DFT results

Calculations on Ag8In2SnPbSb4 [Cmmm, No. 65] with HSEsol yield a cell volume (Z = 2) of 721.6 Å³. Calculations on HfTiGe2Se8 [I-4, No. 82] with DFT (r2SCAN) yield a conventional cell volume (24 atoms) of 532.9 Å³ and a volume per atom of 22.21 Å³. With r²SCAN+U, we obtain for V3Tc2F15 [Cm] a cell volume (40 atoms) of 611.2 Å³ and a volume per atom of 15.28 Å³. Calculations on rock-salt strontium monoselenide [Fm-3m, No. 225] with DFT (r2SCAN) yield a unit cell volume of 247.6 Å³ and a number of atoms in the cell of 8. Calculations on Nb3Ag2 [I4/mmm] with r²SCAN+D3(BJ) yield a unit cell volume of 173.5 Å³ and a number of formula units Z of 2. Calculations on gallium sesquiselenide [I41md, No. 109] with hybrid DFT (HSE06) yield a unit-cell volume (Z = 4) of 567.4 Å³. Calculations on ZrHfCN [R3m, No. 160] with DFT (PBEsol) yield a unit cell volume (hexagonal axes, Z = 3) of 144.5 Å³. With DFT (r2SCAN), we obtain for RbPdF3 [Pm-3m] a unit-cell volume (5 atoms) of 79.50 Å³. Calculations on FeBF5 [P4/n, No. 85] with PBE+U yield a unit cell volume (14 atoms) of 174.0 Å³. With DFT (r2SCAN), we obtain for SrNiSi [Pnma] a unit cell volume (Z = 4) of 263.9 Å³ and a volume per atom of 21.99 Å³. Calculations on Ag3ZnAl6 [P-3m1, No. 164] with DFT (PBEsol) yield a volume of the conventional unit cell of 161.2 Å³, a number of atoms in the cell of 10 and a volume per atom of 16.12 Å³. Calculations on PbSnSSe [R3m, No. 160] with PET-MAD-S 1.6 (machine-learned potential) yield a unit cell volume (hexagonal axes) of 325.3 Å³ and a number of atoms in the cell of 12. With DFT (r2SCAN), we obtain for La2Mn3ZnGe4 [P-4m2] a cell volume (10 atoms) of 196.9 Å³. With r²SCAN+rVV10, we obtain for TiSnWO7 [Cm, No. 8] a unit cell volume of 787.2 Å³ and a number of atoms in the cell of 60. Calculations on Rb3KPo2 [P-4m2] with DFT (PBEsol) yield a unit cell volume (6 atoms) of 310.8 Å³ and a volume per atom of 51.81 Å³. With PET-OMat-S (machine-learned potential), we obtain for MgSn2WO6 [R3, No. 146] (remark: doubtful) a conventional cell volume (hexagonal axes) of 409.4 Å³ and a number of atoms in the cell of 30. Calculations on LiNbRhIn [F-43m] with MACE-MPA-0 (machine-learned potential) yield a unit cell volume (Z = 4) of 255.1 Å³ and a volume per atom of 15.95 Å³. With BLYP, we obtain for hexagonal perovskite Ba5Nb4O15 a unit cell volume (24 atoms) of 366.2 Å³. With DFT (r2SCAN), we obtain for La4MnZn [C2/m] a cell volume V (24 atoms) of 726.7 Å³. With PET-OMat-S+D3(BJ) (machine-learned potential), we obtain for In2TeS [P3m1, No. 156] a unit cell volume of 243.8 Å³ and a number of formula units Z of 2. Calculations on MgAl2B6 [P6/mmm, No. 191] with PET-OMat-S (machine-learned potential) yield a cell volume V of 78.99 Å³, a number of atoms in the cell of 9 and a volume per atom of 8.776 Å³. With DFT (PBEsol), we obtain for MgZn2S2Se [I-4m2] a unit cell volume (12 atoms) of 256.5 Å³ and a volume per atom of 21.37 Å³. Calculations on InGaAl2N4 [P3m1, No. 156] with DFT-LDA yield a unit cell volume of 93.68 Å³ and a number of formula units Z of 1. With BLYP+D3, we obtain for InAl2Sb3 [P3m1, No. 156] a cell volume V of 196.2 Å³ and a number of formula units Z of 1.